Compound, Space group, Case, Functional, Remark, Result
C₄H₃AgN₂O, "P2₁/c, #14", -, r2SCAN+SOC, -, magnitude of the valence-band spin splitting 0.00 meV; valence-band spin-splitting constant 0.00 eV Å; conduction-band spin splitting Δ_c 0.00 meV; linear spin-splitting coefficient of the conduction band 0.00 eV Å
ZnIn₂TeS₃, "P1, #1", holes in the valence band, r2SCAN+SOC, -, thermopower at 900 K for a doping level of 1e+18 cm⁻³ 682 uV/K; thermopower at 900 K for a doping level of 1e+19 cm⁻³ 484 uV/K; thermopower at 900 K for a doping level of 1e+20 cm⁻³ 293 uV/K; thermopower at 900 K for a doping level of 1e+21 cm⁻³ 130 uV/K
TaGe₂/InP(110), -, -, r2SCAN with HSE06 band edges, this method failed a lab check: a barrier's change between two contacts on one III–V crystal; this method failed a lab check: a barrier's change between two nitrides or other such compounds on Si or Ge, n-type SBH 0.26 eV; p-type SBH 1.07 eV
AgMg₂AlTe₄, "I-42m, #121", n-type carriers, r2SCAN+SOC, -, maximum power factor divided by relaxation time at 300 K 13 ×10¹⁰ W/(m K² s); maximum power factor divided by relaxation time at 600 K 38 ×10¹⁰ W/(m K² s); maximum power factor divided by relaxation time at 900 K 58 ×10¹⁰ W/(m K² s)